Simulation summary

r²SCAN gives Cs₂ReClF₅ [I4mm, #107] an energy above hull of 25 meV/atom, a cohesive energy of 4.20 eV/atom, a density of 4.75 g/cm³ and a formation energy with spin-orbit coupling of -2.574 eV/atom.
r²SCAN+rVV10 gives NaAgPo [P4/nmm] an energy above hull of 0.0 meV/atom, a cohesive energy of 2.74 eV/atom, a density of 7.05 g/cm³ and a formation energy with spin-orbit coupling of -0.430 eV/atom.
r²SCAN+rVV10 gives KTmMgBr₆ [P3̄1c, #163] (remark: 4f levels left out) an energy above hull of 15 meV/atom and a density of 4.00 g/cm³.
r²SCAN+rVV10 gives CsK₃Br₄ [Cmmm, #65] an energy above hull of 27 meV/atom, a cohesive energy of 3.16 eV/atom and a density of 3.11 g/cm³.
r²SCAN+rVV10 predicts that PrH₂Br [R3̄m, #166] (remark: 4f levels left out) has an energy above hull of 0.0 meV/atom and a density of 5.19 g/cm³.
r²SCAN+rVV10 predicts that RaHI [P4/nmm, #129] has an energy above hull of 0.0 meV/atom, a cohesive energy of 3.22 eV/atom, a density of 6.36 g/cm³ and a formation energy with spin-orbit coupling of -1.393 eV/atom.
r²SCAN+rVV10 predicts that Cs₃Ta₂AsS₁₁ [P2₁/c, #14] has an energy above hull of 0.0 meV/atom, a cohesive energy of 4.32 eV/atom, a density of 4.12 g/cm³ and a formation energy with spin-orbit coupling of -1.024 eV/atom.
r²SCAN gives Cs₂GaH₅ [I4mm, #107] an energy above hull of 51 meV/atom, a cohesive energy of 2.21 eV/atom and a density of 3.35 g/cm³.
r²SCAN predicts that Sr₃BiAlO₆ [P2₁/c, #14] has an energy above hull of 0.0 meV/atom, a cohesive energy of 5.34 eV/atom, a density of 6.06 g/cm³ and a formation energy with spin-orbit coupling of -2.730 eV/atom.
r²SCAN+rVV10 predicts that C3H7N5O6 [P-1] has an energy above hull of 285 meV/atom, a cohesive energy of 4.38 eV/atom and a density of 1.84 g/cm³.
r²SCAN+rVV10 gives C₁₁H₂₁AlO₆ [P1̄, #2] an energy above hull of 240 meV/atom, a cohesive energy of 4.42 eV/atom and a density of 1.29 g/cm³.
r²SCAN gives BaPb₂F₆ [C2/m, #12] an energy above hull of 101 meV/atom, a cohesive energy of 4.44 eV/atom, a density of 5.55 g/cm³ and a formation energy with spin-orbit coupling of -2.916 eV/atom.
r²SCAN+U gives NiCo(TeO₃)₂ [C2, #5] an energy above hull of 46 meV/atom, a density of 5.44 g/cm³ and a formation energy with spin-orbit coupling of -1.189 eV/atom.
r²SCAN predicts that Na₃LiTcO₅ [P1̄, #2] has an energy above hull of 1 meV/atom, a cohesive energy of 4.35 eV/atom and a density of 3.80 g/cm³.
r²SCAN predicts that monoclinic dimagnesium nickel tetrahydride has an energy above hull of 0.0 meV/atom, a cohesive energy of 2.79 eV/atom and a density of 2.77 g/cm³. In the lab, it shows a density of 2.72 g/cm³.
r²SCAN gives Lu(SeO₃)Cl [Pnma, #62] an energy above hull of 0.0 meV/atom, a cohesive energy of 4.97 eV/atom and a density of 5.26 g/cm³.
r²SCAN+rVV10 gives C₆H₈N₂O₆ [C2/c, #15] an energy above hull of 180 meV/atom, a cohesive energy of 4.80 eV/atom and a density of 1.80 g/cm³.
r²SCAN+U predicts that MgFeO3 [R-3] has an energy above hull of 105 meV/atom and a density of 4.26 g/cm³.
r²SCAN+rVV10 gives B1 lead monosulfide an energy above hull of 0.0 meV/atom, a cohesive energy of 3.76 eV/atom, a density of 7.58 g/cm³ and a formation energy with spin-orbit coupling of -0.551 eV/atom. As measured, it has a cohesive energy of 137 kcal/mol, a density of 7500 kg/m³ (cubic, 299 K) and a formation enthalpy of -98.3 kJ/mol (cubic, 298 K).
r²SCAN+rVV10 gives C₄H₆Cl₂CuN₂O₂ [Pc, #7] an energy above hull of 159 meV/atom, a cohesive energy of 4.43 eV/atom and a density of 2.30 g/cm³.
r²SCAN+rVV10 predicts that Pb₃Bi₂Se₆ [R3̄m, #166] has an energy above hull of 4 meV/atom, a cohesive energy of 3.34 eV/atom, a density of 7.89 g/cm³ and a formation energy with spin-orbit coupling of -0.458 eV/atom.
r²SCAN+rVV10 gives BiGaTe₃ [P2₁/m, #11] an energy above hull of 110 meV/atom, a cohesive energy of 2.83 eV/atom, a density of 6.01 g/cm³ and a formation energy with spin-orbit coupling of -0.174 eV/atom.
r²SCAN predicts that Rb₃NpGe₂O₈ [C2/m, #12] has an energy above hull of 39 meV/atom, a cohesive energy of 4.91 eV/atom, a density of 5.24 g/cm³ and a formation energy with spin-orbit coupling of -2.271 eV/atom.
r²SCAN+rVV10 gives GaPaCl₅ [C2/c, #15] an energy above hull of 126 meV/atom, a cohesive energy of 4.13 eV/atom, a density of 3.60 g/cm³ and a formation energy with spin-orbit coupling of -1.781 eV/atom.
r²SCAN+rVV10 predicts that C₁₆H₁₄N₂O₄Pb [C2/c, #15] has an energy above hull of 151 meV/atom, a cohesive energy of 5.15 eV/atom, a density of 2.27 g/cm³ and a formation energy with spin-orbit coupling of -0.271 eV/atom.
r²SCAN gives Ag₃TaO₄ [C2/c, #15] an energy above hull of 88 meV/atom, a cohesive energy of 4.85 eV/atom, a density of 7.63 g/cm³ and a formation energy with spin-orbit coupling of -1.359 eV/atom.
r²SCAN gives CuScSe2 [P2/m] an energy above hull of 8 meV/atom, a cohesive energy of 4.53 eV/atom and a density of 5.31 g/cm³. As measured, CuScSe2 (trigonal, P-3) has a density of 5.39 g/cm³ (X-ray).
r²SCAN+U+rVV10 predicts that TlCo₂CrCl₈ [R3̄, #148] has an energy above hull of 79 meV/atom, a density of 3.89 g/cm³ and a formation energy with spin-orbit coupling of -1.119 eV/atom.
r²SCAN gives BeGa2S4 [I-4] an energy above hull of 6 meV/atom, a cohesive energy of 3.98 eV/atom and a density of 3.42 g/cm³.
r²SCAN+rVV10 predicts that LaSnBr₅ [P2₁/m, #11] has an energy above hull of 72 meV/atom, a cohesive energy of 3.76 eV/atom, a density of 4.70 g/cm³ and a formation energy with spin-orbit coupling of -1.593 eV/atom.
r²SCAN gives Li₂PmNpO₆ [R3̄, #148] (remark: 4f levels left out) an energy above hull of 60 meV/atom and a density of 6.24 g/cm³.
r²SCAN+rVV10 gives RbKSiOSeS [P1̄, #2] an energy above hull of 35 meV/atom, a cohesive energy of 4.26 eV/atom and a density of 2.95 g/cm³.